We ran r²SCAN on Sr<sub>3</sub>YTiO<sub>6</sub> (R-3c, no. 167) and found that its cell volume (hexagonal axes, Z = 6) is 952.4 Å³.
When TiSn<sub>2</sub>S<sub>3</sub>Se<sub>3</sub> (P3m1, no. 156) is calculated with rev-vdW-DF2, the cell volume is 208.6 Å³, the number of formula units Z is 1 and the volume per atom is 23.18 Å³.
When Mn<sub>2</sub>RuAs (F-43m, no. 216) is calculated with r²SCAN, the cell volume (Z = 4) is 221.1 Å³.
We ran r²SCAN on Mo<sub>2</sub>InGaO<sub>8</sub> (Imm2, no. 44) and found that its cell volume (24 atoms) is 271.1 Å³.
We ran HSE on CaGe (Cmcm, no. 63) and found that its cell volume (Z = 4) is 199.1 Å³.
When Zr4N3 (C2/m) is calculated with r²SCAN, the cell volume (14 atoms) is 194.0 Å³.
When ordered WS<sub>1.5</sub>Se<sub>0.5</sub> (Pm, no. 6) is calculated with r2SCAN+D3(BJ), the cell volume is 223.8 Å³, the number of atoms in the cell is 12 and the volume per atom is 18.65 Å³.
When CaYS<sub>2</sub> (P4/mmm, no. 123) is calculated with r²SCAN, the cell volume is 87.26 Å³ and the number of atoms in the cell is 4.